DFT results

| Crystal | Space group | Theory | Result |
|---|---|---|---|
| CrGe2Se2S | Immm, #71 | DFT (LDA) | cell volume (12 atoms) 227.5 Å³ |
| AlB2-type vanadium diboride | P6/mmm, #191 | DFT-PBEsol | cell volume 23.05 Å³; number of atoms in the cell 3 |
| CuBO2 | I-42d, #122 | DFT-HSE06 | cell volume (Z = 4) 128.5 Å³ |
| Zn3AlGaO6 | Pm, #6 | DFT (LDA) | cell volume 231.8 Å³; number of formula units Z 2 |
| SrCuZrS3 | Cmcm | DFT-r2SCAN | cell volume 484.3 Å³; number of formula units Z 4 |
| ordered Hf0.75Ti0.25O2 | Pm-3m, #221 | DFT-PBEsol | cell volume 123.1 Å³; number of atoms in the cell 12 |
| CaAg3Ga2 | Cmmm | DFT-PBEsol | cell volume 228.2 Å³; number of formula units Z 2 |
| CoNiCu3 | Imm2, #44 | DFT-PBEsol | cell volume 109.3 Å³; number of formula units Z 2 |